1. NiS$_{4}$TaV (Imma, #74): r2SCAN meta-GGA distance to the convex hull 56 meV atom⁻¹, cohesion energy 5.19 eV/atom, density of states at the Fermi level 0.31 per eV per atom, bare Sommerfeld coefficient 5.18 mJ/(mol K²), density 5.75 g/cm^3, formation energy E$_{f}$ calculated with spin–orbit coupling (SOC) -1.027 eV/atom
2. MgZrAg2 (Fm-3m): r2SCAN meta-GGA distance to the convex hull 37 meV atom⁻¹, cohesion energy 3.42 eV/atom, density of states at the Fermi level 0.41 per eV per atom, bare Sommerfeld coefficient 3.88 mJ/(mol K²), density 7.26 g/cm^3
3. GaSe$_{2}$Te$_{3}$Y$_{6}$ (C2/m, #12): r2SCAN+rVV10 distance to the convex hull 0.0 meV atom⁻¹, cohesion energy 5.16 eV/atom, density of states at the Fermi level 0.39 per eV per atom, bare Sommerfeld coefficient 11.2 mJ/(mol K²), density 5.91 g/cm^3, formation energy E$_{f}$ calculated with spin–orbit coupling (SOC) -1.653 eV/atom
4. La$_{3}$Pt$_{8}$Sn$_{3}$ (C2/m, #12): r2SCAN meta-GGA distance to the convex hull 0.0 meV atom⁻¹, cohesion energy 5.80 eV/atom, density of states at the Fermi level 0.40 per eV per atom, bare Sommerfeld coefficient 13.2 mJ/(mol K²), density 13.05 g/cm^3, formation energy E$_{f}$ calculated with spin–orbit coupling (SOC) -0.972 eV/atom